Simulation summary

Within N12, HfPdGe2 [P4/mmm] is found to have a lowest q = 0 optical phonon frequency ν_opt (minus sign if imaginary) of 75.57 cm-1.